{"formula": "AcS", "sg": "Fm-3m", "xc": "r²SCAN+rVV10", "formation energy per atom [eV per atom]": -2.33}
{"formula": "NbCo₅", "sg": "Cmmm", "xc": "DFT-PBEsol", "formation energy per atom [eV per atom]": -0.07}